DFT results

With DFT (PBEsol), we obtain for SrIn5 (P6/mmm) a volume of 27 Å^3/atom.
Calculations on the neutral Br_i defect in LiBrF4 (I-4) (48-site supercell) with HSE06 hybrid DFT (remark: doubtful) yield a calculated largest eigenvalue gap in the neighborhood of the Fermi level of 1.899 eV, a net spin magnetization integrated over the cell of 0.000 μ_B and a maximum spin magnetic moment on a single atom of 0.000 μ_B.
With MACE-MPA-0 (machine-learned potential), we obtain for NaAlSe2 (C2) (-1.2% [010] uniaxial strain) a total energy per atom referenced to zero strain of 0.329 meV/atom and an applied uniaxial stress (σ > 0 for tension) of -0.240 GPa.
Calculations on Cs2NaYCl6 (Fm-3m) with HSE06@PBE yield a calculated smallest direct gap of 6.696 eV.